Computed values

| Compound | Symmetry | System | Theory | Remark | Result |
|---|---|---|---|---|---|
| VRh$_4$Zn$_3$ | Pmmm | - | r2SCAN | - | atomic volume 13.4 Å^3/atom |
| ZnBr2 | I41/acd | In on Zn's site | r²SCAN+rVV10 with HSE06 band edges | - | ZPL (h⁺ capture at q = 0) 2.80 eV; Franck–Condon shift for hole capture at charge 0 0.83 eV; avg. phonon energy (h⁺ capture at q = 0) 19 meV; S (Huang–Rhys, lower bound) for h⁺ capture at q = 0 44.2; classical hole capture barrier from the configuration coordinate diagram (initial charge 0) 1.18 eV; luminescence band maximum for radiative capture of a hole by the defect with charge 0 1.98 eV |
| α-PbO | - | thallium-on-lead substitution | HSE06 | further charges may be stable | 0–0 transition energy for electron capture starting from charge state 0 1.59 eV; Franck–Condon relaxation energy on electron trapping by the 0 charge state 0.51 eV; average phonon energy ⟨ħω⟩ for electron trapping at a defect of charge 0 40 meV; lower bound to the Huang-Rhys S factor for electron capture at a centre in charge state 0 12.7; classical energy barrier to non-radiative electron capture by the defect in charge state 0 0.57 eV; peak emission energy E$_{em}$ for electron capture at charge 0 (if radiative) 1.08 eV |
| Pd$_4$Au$_3$Bi$_2$ | C2/m | - | r2SCAN | - | average interband ε₂ between 800 and 2500 nm 36 |